Computed values

formula & symmetry & functional & computed electronic band gap [eV] \\
\hline
SrPb2Se3 & Immm & r²SCAN+rVV10 & 1.58 \\